First-principles data

We ran r²SCAN on Ti5Si3O (P63/mcm) and found that its Tc with μ* = 0.10 is 0.00 K and its Tc with μ* = 0.16 is 0.00 K.
We ran HSE06+SOC on mobile electrons in Li2MoO4 (R-3) (remark: The electrons are so heavy that they may hop rather than move in bands, which the calculation assumes) and found that its thermoelectric power at 300 K and a carrier density of 1e+18 cm⁻³ is -755 uV/K, its thermoelectric power at 300 K and a carrier density of 1e+19 cm⁻³ is -557 uV/K, its thermoelectric power at 300 K and a carrier density of 1e+20 cm⁻³ is -359 uV/K and its thermoelectric power at 300 K and a carrier density of 1e+21 cm⁻³ is -167 uV/K.
We ran r²SCAN on In2GaAs3 (C2/m) (+1% biaxial strain in the (001) plane) and found that its cell volume per atom is 23.1 Å^3/atom.
When ordered Mg0.5Cd0.5S0.5Se0.5 (R3m) (in the unit cell of MgZnSSe) is calculated with r²SCAN+SOC, the hole effective mass (harmonic mean over directions) is 0.455 m0.
We ran r²SCAN on SrPtZn2Ge (Imm2) and found that its ε′(633 nm) is -6.3 and its dielectric loss factor ε″ at 633 nm wavelength is 11.
When BaPbF6 (R-3) is calculated with GGA-PBEsol, the C33 is 103.2 GPa, the C44 is 14.41 GPa, the Voigt-Reuss-Hill Poisson ratio ν_VRH is 0.262, the polycrystalline longitudinal sound velocity is 3.197 km s⁻¹, the transverse wave speed cT in a polycrystalline solid is 1.815 km s⁻¹ and the Debye temperature derived from elastic moduli is 243.5 K.
We ran r²SCAN on YMnAl2 (Cmcm) and found that its d ln M/d ln V is 0.66 and its bulk modulus under hydrostatic loading is 78.4 GPa.
We ran HSE on Si2SO3 (C2) (ordering with C2 symmetry, 38% of pairs unlike) and found that its total energy with respect to the C2 configuration with 54% unlike-atom pairs is -19.44 meV/atom.
When Zr4GaAsN2 (P-6m2) is calculated with r²SCAN, the average imaginary part of the interband relative permittivity (800–2500 nm) is 35.
When YNi2PaO6 (P21/c) is calculated with r²SCAN+U, the Pa 5f PDOS per atom integrated over occupied states is 1.5, the occupied Pa 5f band centre relative to the VBM is -1.73 eV, the O 2p PDOS per atom integrated over occupied states is 4.9 and the occupied O 2p band centre relative to the VBM is -2.24 eV.
When Mg3ZrAg4 (P4/mmm) is calculated with r²SCAN, the bandwidth of hyperbolic dispersion is 0.00 eV and the average imaginary part of the interband relative permittivity (800–2500 nm) is 32.
We ran r²SCAN on Li3AlP2 (Cmce) and found that its density is 1.86 g/cc, its E_compound − E_competing phases is -84 meV/atom and its E_coh per atom is 3.39 eV atom⁻¹. In the lab, Li3AlP2 (orthorhombic) shows a density of 1.866 g/cm³ (X-ray density).